Calculated properties

[r2SCAN+D3(BJ)] yttrium oxide chloride (YOCl) in Pmmn: unit cell volume (6 atoms) = 129.5 Å³, volume per atom = 21.58 Å³
[BEEF-vdW] yttrium tritelluride (YTe3) in Cmcm: unit cell volume = 502.6 Å³, number of atoms in the cell = 16
[GGA-PBEsol] Zr2Ti2BiSb in I4mm: cell volume (12 atoms) = 246.7 Å³
[r²SCAN] ZrAuGe2 in P4/mmm: unit cell volume = 71.41 Å³, number of formula units Z = 1, volume per atom = 17.85 Å³
[LDA] YAuOS in Cmme: cell volume V (16 atoms) = 266.5 Å³
[TM] Pd4Si in Cmmm: conventional cell volume (10 atoms) = 149.6 Å³, volume per atom = 14.96 Å³
[r2SCAN+U] beta-CsCoO2: unit cell volume = 618.9 Å³, number of atoms in the cell = 32
[r2SCAN+rVV10] Ge4SbTe3 in R-3m: unit cell volume (hexagonal axes, Z = 6) = 1326 Å³
[r2SCAN+rVV10] K2H(CN) in R3m: unit-cell volume (hexagonal axes, Z = 3) = 335.7 Å³, volume per atom = 22.38 Å³
[r²SCAN] Sn2ZrGeS4Se4 in C2: conventional cell volume = 720.0 Å³, number of formula units Z = 2
[MACE-MPA-0 (machine-learned potential)] HfNb3CN2 in Imm2: cell volume V (Z = 2) = 175.6 Å³
[HSE06+D3] Ca2Al2Se5 in P-3m1: cell volume = 234.2 Å³, number of atoms in the cell = 9, volume per atom = 26.02 Å³